DFT results

r2SCAN with HSE06 band edges run on BaMg₃TiN₄ [Cm, no. 8], Va_Ti (remark: further charges may be stable) finished: no-phonon line energy for electron trapping by the defect in charge state -2 = 1.72 eV, E_rel (e⁻ capture at q = -2) = 0.54 eV, mean phonon energy ħω for electron capture at q = -2 = 46 meV, lower-bound estimate of the Huang–Rhys parameter S for electron trapping in charge state -2 = 11.8, classical barrier for electron capture by multiphonon emission at a center of charge -2 = 0.64 eV, luminescence band maximum for radiative capture of an electron by the defect with charge -2 = 1.18 eV
r2SCAN+rVV10 with HSE06 band edges run on CrO3 [Ama2], Cr vacancy finished: no-phonon line energy for electron trapping by the defect in charge state +1 = 2.23 eV, E_rel (e⁻ capture at q = +1) = 0.68 eV, mean phonon energy ħω for electron capture at q = +1 = 67 meV, classical barrier for electron capture by multiphonon emission at a center of charge +1 = 0.90 eV, luminescence band maximum for radiative capture of an electron by the defect with charge +1 = 1.56 eV, PL FWHM (300 K, electron capture, initial charge +1) = 0.54 eV
r2SCAN+rVV10 with HSE06 band edges run on MgCdSe2 [P3m1], Se on Cd's site (remark: further charges may be stable) finished: no-phonon line energy for electron trapping by the defect in charge state +1 = 1.65 eV, E_rel (e⁻ capture at q = +1) = 0.60 eV, mean phonon energy ħω for electron capture at q = +1 = 22 meV, lower-bound estimate of the Huang–Rhys parameter S for electron trapping in charge state +1 = 27.5, classical barrier for electron capture by multiphonon emission at a center of charge +1 = 0.46 eV, luminescence band maximum for radiative capture of an electron by the defect with charge +1 = 1.05 eV
r2SCAN+rVV10 with HSE06 band edges run on Tl₂GeSe₃ [P1̄, no. 2], Ge_Se, Wyckoff 2i, at 0.48 0.6 0.74 in direct coordinates (remark: further charges may be stable) finished: no-phonon line energy for electron trapping by the defect in charge state +1 = 0.89 eV, E_rel (e⁻ capture at q = +1) = 0.25 eV, mean phonon energy ħω for electron capture at q = +1 = 14 meV, lower-bound estimate of the Huang–Rhys parameter S for electron trapping in charge state +1 = 18.2, classical barrier for electron capture by multiphonon emission at a center of charge +1 = 0.41 eV, luminescence band maximum for radiative capture of an electron by the defect with charge +1 = 0.64 eV